Computed values

At the DFT (r2SCAN) level, La2ReO5 (#87) shows a single-axis rms displacement u_rms (La, 0 K) of 0.033 Å, a single-axis rms displacement u_rms (Re, 0 K) of 0.026 Å and a single-axis rms displacement u_rms (O, 0 K) of 0.057 Å.
At the r2SCAN+rVV10 with HSE06 band edges level, Xe(110) on a TiO2(101) [I4_1/amd] substrate shows a valence band step from TiO2 to Xe of 0.40 eV and a conduction band step from TiO2 to Xe of 3.77 eV.
At the DFT (r2SCAN) level, the (103) NdAu2Ge2 surface (#139) (outermost layer Au, subsurface Ge) shows a surface formation energy of 0.63 J/m2.
According to DFT (r2SCAN), MnRh5Pt6 (#71) has a bare plasma frequency ωpl of 3.58 eV, a Fermi velocity vF (rms) of 2.46 ×10⁵ m/s, a product of resistivity and mean free path of 10.5 ×10⁻¹⁶ Ω m², a smallest intraband plasma frequency of 3.10 eV, a maximum Drude plasma frequency of 3.90 eV and a resistivity × MFP along the best axis of 9.10 ×10⁻¹⁶ Ω m².
At the r2SCAN with spin–orbit coupling level, n-type carriers in wurtzite-stannite Ag2ZnGeS4 shows a maximum S²σ/τ at room temperature of 1.7 ×10¹⁰ W/(m K² s), a maximum S²σ/τ at 600 K of 4.7 ×10¹⁰ W/(m K² s) and a maximum S²σ/τ at 900 K of 10 ×10¹⁰ W/(m K² s).
At the hybrid DFT (HSE06) level, ScNbSnC (#164) shows a computed band gap of 0.00 eV.
At the r2SCAN+rVV10 with HSE06 band edges level, a bcc W(110) contact to Pb2ZrTiO6(110) [perovskite (100)] (remark: this method failed a lab check: a barrier's change between two metals on one substrate) shows a p-type barrier height of 3.02 eV.
According to DFT (r2SCAN), TbAuGe (#186) has a mean atoms-in-molecules (AIM) basin volume for Tb of 16.8 Å^3, a mean atoms-in-molecules (AIM) basin volume for Au of 25.3 Å^3 and a mean atoms-in-molecules (AIM) basin volume for Ge of 20.7 Å^3.
According to DFT-PBEsol, magnesium metasilicate post-perovskite (#63) has an average electron effective mass of 0.38 m_e.
At the HSE06 with spin–orbit coupling level, hole carriers in beta-gallium(II) selenide (#194) shows a 900 K Seebeck coefficient when doped to 1e+18 carriers per cubic centimeter of 576 μV K⁻¹, a 900 K Seebeck coefficient when doped to 1e+19 carriers per cubic centimeter of 379 μV K⁻¹, a 900 K Seebeck coefficient when doped to 1e+20 carriers per cubic centimeter of 190 μV K⁻¹ and a 900 K Seebeck coefficient when doped to 1e+21 carriers per cubic centimeter of 34 μV K⁻¹.
At the EV93 level, CaAg2SnTe4 (I-42m) shows an average electron effective mass of 0.24 m_e.
At the DFT (r2SCAN) level, La3NiIr2Zn3 (#189) shows an unscreened free-carrier plasma energy ħω_p of 3.54 eV, a minimum Drude plasma frequency over polarization directions of 3.30 eV, a first (lowest) plasmon energy of 12.81 eV, a quasi-static Q_LSPR (−ε1/ε2) at 633 nm of 0.05, a solar-weighted absorptance of an optically thick sample of 39 % and a luminous transmittance of a 10 nm thick film of 21 %.
According to r2SCAN+rVV10 with HSE06 band edges, the point defect V_Hg in Hg2GeO4 (#70) (remark: further charges may be stable) has a double acceptor level (-/2-) above Ev of 1.26 eV and a double acceptor level (-/2-) below Ec of 1.02 eV.
According to DFT (r2SCAN), orthorhombic Y2TiO5 has a S11 at 0 K of 6.16 1/TPa, a S22 at 0 K of 5.54 1/TPa, a S33 at 0 K of 6.14 1/TPa, a S12 at 0 K of -1.36 1/TPa, a S13 at 0 K of -1.85 1/TPa and a S23 at 0 K of -2.22 1/TPa.
According to r2SCAN+rVV10, K2GeSe3 (C2/m) has a volume per atom of 31.0 Å^3/atom.
At the r2SCAN+D3(BJ) level, the (100) Zn3SSeTe surface (#44) (thickness t = 10.1 Å) shows a surface ionisation energy of 5.49 eV.
According to DFT (r2SCAN), AlSb(001) with a Cr3Si overlayer has an interfacial energy of 2.07 J/m2.
At the DFT (r2SCAN) level, Hf2ZrC3 (#164) shows a Fermi-level DOS projected onto Hf 5d orbitals (per eV per Hf atom) of 0.073, a Fermi-level DOS projected onto Zr 4d orbitals (per eV per Zr atom) of 0.086 and a Fermi-level DOS projected onto C 2p orbitals (per eV per C atom) of 0.16.
According to DFT (r2SCAN), Sr2YRhO6 (#225) has a site-projected magnetic moment of Rh of 0.95 μ_B and a site-projected magnetic moment of O of 0.12 μ_B.
At the r2SCAN+rVV10 level, Cs3Eu2Cl7 (I4/mmm) shows a number of electrons in occupied 5p states per Cs atom of 6.0, a Cs 5p-band center vs. VBM (occupied states) of -10.58 eV, a number of electrons in occupied 5d states per Eu atom of 1.0, a Eu 5d-band center vs. VBM (occupied states) of -5.83 eV, a number of electrons in occupied 4f states per Eu atom of 7.0 and a Eu 4f-band center vs. VBM (occupied states) of -0.12 eV.
At the HISS level, a (100)-oriented film of BaCoSi2 (with a thickness of about 10 Å, orientation given in the ordered crystal's own axes) shows an E_vac − EF of 3.01 eV.
At the DFT-PBEsol level, Sr3RuFe2O9 (#164) shows a ΔHf of -2.00 eV/atom.
At the DFT (r2SCAN) level, Fe2Pd9Ag (P4/mmm) shows a Fermi-level DOS projected onto Fe 3d orbitals (per eV per Fe atom) of 0.47, a Fermi-level DOS projected onto Pd 4d orbitals (per eV per Pd atom) of 0.70 and a Fermi-level DOS projected onto Ag 4d orbitals (per eV per Ag atom) of 0.11.
At the DFT (r2SCAN) level, Ti5NiPd4 (P4/mmm) shows a ΔHf of -0.50 eV/atom.